Simulation summary

| Compound | Symmetry | Case | Theory | Remark | Result |
|---|---|---|---|---|---|
| auric oxide | Fdd2 | carbon-for-oxygen substitution (CO), site 16b at 0.02 0.33 0.13 | r2SCAN with HSE06 band edges | further charges may be stable | ε(−1/0) − Ev 2.07 eV; Ec − ε(−1/0) 0.44 eV |
| rhombohedral perovskite BiAlO3 | - | bismuth self-interstitial (Bi_i) | r2SCAN with HSE06 band edges | further charges may be stable | ε(+1/+3) − Ev 3.10 eV; Ec − ε(+1/+3) 1.04 eV; ε(−1/+1) − Ev 3.51 eV; Ec − ε(−1/+1) 0.63 eV |
| silicon oxide phosphate | R-3 | sulfur-for-oxygen substitution (SO), site 18f at 0.02 0.82 0.41 | r2SCAN with HSE06 band edges | further charges may be stable | ε(0/+1) − Ev 0.97 eV; Ec − ε(0/+1) 6.87 eV |
| LiAg2PS4 | I-42m | As on S's site | HSE06 hybrid DFT | - | ε(0/+1) − Ev 0.24 eV; Ec − ε(0/+1) 2.53 eV; ε(−1/0) − Ev 1.44 eV; Ec − ε(−1/0) 1.33 eV |
| BaHgSe2 | Pmc21 | lanthanum-for-mercury substitution (LaHg), site 2b at 0.5 0.14 0.51 | HSE06 hybrid DFT | further charges may be stable | ε(0/+1) − Ev 1.54 eV; Ec − ε(0/+1) 0.02 eV |
| Cs3Pr2PmS6 | C2/m | vacant praseodymium site (VPr) | r2SCAN+rVV10 with HSE06 band edges | further charges may be stable; 4f levels left out | ε(−3/−2) − Ev 1.49 eV; Ec − ε(−3/−2) 1.51 eV |
| BaAg2PdF6 | C2/m | Sr on Ag's site | HSE06 hybrid DFT | - | ε(0/+1) − Ev 1.76 eV; Ec − ε(0/+1) 1.54 eV |
| yttrium aluminum garnet (Y3Al5O12) | - | silicon-for-aluminum substitution (SiAl), site 24d at 0.38 0 0.25 | DD-RSH-CAM | further charges may be stable | ε(0/+1) − Ev 7.35 eV; Ec − ε(0/+1) 0.80 eV; ε(−1/0) − Ev 8.14 eV; Ec − ε(−1/0) 0.01 eV |
| Mg2SiSe4 | Pnma | N on Se's site, site 4c at 0.07 0.25 0.74 | r2SCAN with HSE06 band edges | further charges may be stable | ε(−1/0) − Ev 0.60 eV; Ec − ε(−1/0) 2.47 eV |
| α-zinc pyrovanadate | - | chlorine-for-oxygen substitution (Cl_O), site 8f at 0.22 0.42 0.11 | r2SCAN with HSE06 band edges | - | ε(0/+1) − Ev 2.35 eV; Ec − ε(0/+1) 1.68 eV |
| Tb3ONSe2 | C2/m | magnesium-for-terbium substitution (MgTb), site 4i at 0.19 0 0.68 | DD-RSH-CAM | further charges may be stable; 4f levels left out | ε(−1/0) − Ev 0.75 eV; Ec − ε(−1/0) 2.54 eV |
| Bi3In5S12 | C2/m | tin-for-bismuth substitution (SnBi), site 4i at 0.45 0 0.29 | HSE06 hybrid DFT | - | ε(−1/+1) − Ev 0.83 eV; Ec − ε(−1/+1) 1.26 eV |
| caesium tetrafluoroborate | Pnma | hydrogen interstitial (H_i) | DD-RSH-CAM | - | ε(−1/+1) − Ev 10.06 eV; Ec − ε(−1/+1) 4.86 eV |
| ZnSiAsP | Cc | carbon-for-phosphorus substitution (CP) | HSE06 hybrid DFT | - | ε(−1/0) − Ev 0.03 eV; Ec − ε(−1/0) 1.78 eV |
| SrGa2Si2O8 | P21/c | vacant silicon site (VSi), site 4e at 0.45 0.7 0.06 | r2SCAN with HSE06 band edges | - | ε(−2/−1) − Ev 3.32 eV; Ec − ε(−2/−1) 2.65 eV; ε(−3/−2) − Ev 3.96 eV; Ec − ε(−3/−2) 2.01 eV; ε(−4/−3) − Ev 4.33 eV; Ec − ε(−4/−3) 1.63 eV |
| BeGeN2 | Pna21 | chromium-for-germanium substitution (CrGe) | HSE06 hybrid DFT | - | ε(−2/−1) − Ev 4.21 eV; Ec − ε(−2/−1) 0.82 eV |